Calculated properties

r2SCAN+rVV10 run on K3Sc3UTe8 (space group R-3m) finished: size of the spin moment per uranium atom with spin-orbit interaction included = 2.06 Bohr magnetons, spin contribution to the total magnetic moment with SOC = 1.92 μB per formula unit
r2SCAN+rVV10 run on Te0.81Ge0.19 glass (remark: a learned potential made the glass) finished: isochoric specific heat capacity from harmonic phonons at 100 K = 0.174 J/g·K, isochoric specific heat capacity from harmonic phonons at 150 K = 0.193 J/g·K, isochoric specific heat capacity from harmonic phonons at 200 K = 0.201 J/g·K, isochoric specific heat capacity from harmonic phonons at 250 K = 0.205 J/g·K, isochoric specific heat capacity from harmonic phonons at 300 K = 0.207 J/g·K, isochoric specific heat capacity from harmonic phonons at 400 K = 0.210 J/g·K